Computed values

When D022 TaAl3 (I4/mmm) is calculated with PET-OMAD-S (machine-learned potential), the S(298.15 K) is 100.92 J/(mol K).
We ran PET-OMAD-S (machine-learned potential) on Bi2Mg2Ca (P-3m1, no. 164) and found that its S(298.15 K) is 202.45 J/(mol K).
We ran PET-OMAD-S (machine-learned potential) on Cd2CaAs2 (P-3m1, no. 164) and found that its S(298.15 K) is 201.40 J/(mol K).
When 2H-silver indium oxide (AgInO2) (P6_3/mmc, no. 194) is calculated with PET-OMAD-S (machine-learned potential), the S(298.15 K) is 109.28 J/(mol K).
We ran PBEsol on Al3P2N (P3m1, no. 156) and found that its S(298.15 K) is 118.14 J/(mol K).
We ran PET-OMAD-S (machine-learned potential) on AlBNAs (R3m, no. 160) and found that its S(298.15 K) is 57.48 J/(mol K).
When ordered Sc0.75Ga0.25N (I4/mmm, no. 139) is calculated with PBEsol, the S(298.15 K) is 36.00 J/(mol K).
We ran PBEsol on 4H-carbon (C) and found that its S(298.15 K) is 2.424 J/(mol K). In experiments on C (graphite, P63/mmc), the standard entropy is 5.74 J/(mol K) (298.15 K).
We ran PBEsol on ordered Si0.5Ge0.5 (P-3m1, no. 164) and found that its S(298.15 K) is 25.98 J/(mol K).
When ordered Ga0.5Al0.5N (R-3m, no. 166) is calculated with PET-OMAD-S (machine-learned potential), the S(298.15 K) is 29.70 J/(mol K).
When ordered In0.5Ga0.5N (R3m, no. 160) is calculated with PET-OMAD-S (machine-learned potential), the S(298.15 K) is 40.04 J/(mol K).
When InAg2Au (P-3m1, no. 164) is calculated with PBEsol, the S(298.15 K) is 190.88 J/(mol K).